First-principles data

## Hf2ON2 [P1]
r²SCAN+SOC results
Eg (r2SCAN+SOC): 2.38 eV

## Br6 Cd1 Cs2 Cu2 [C2/m]
r²SCAN+SOC results
Eg (r2SCAN+SOC): 0.75 eV

## C12H19Ga [P-1]
r²SCAN+SOC results
Eg (r2SCAN+SOC): 3.96 eV

## Na3 S6 Sc2 Y1 [C2/m]
r²SCAN+SOC results
Eg (r2SCAN+SOC): 2.22 eV

## C16H15NO5S [P-1]
r²SCAN+SOC results
Eg (r2SCAN+SOC): 2.84 eV

## Cs2TlYCl6 [P21/c]
r²SCAN+SOC results
Eg (r2SCAN+SOC): 4.28 eV

## C28H12F4N4O2S2 [P-1]
r²SCAN+SOC results
Eg (r2SCAN+SOC): 0.38 eV

## Cs1 La1 O6 Se2 [C2/c]
r²SCAN+SOC results
Eg (r2SCAN+SOC): 4.50 eV

## Cr1 H1 La1 O5 [P2_1/c]
r²SCAN+SOC results
Eg (r2SCAN+SOC): 2.78 eV

## Bi1 La1 O8 V2 [I-4m2]
r²SCAN+SOC results
Eg (r2SCAN+SOC): 3.20 eV

## Ac2 O6 S1 [C2/c]
r²SCAN+SOC results
Eg (r2SCAN+SOC): 5.29 eV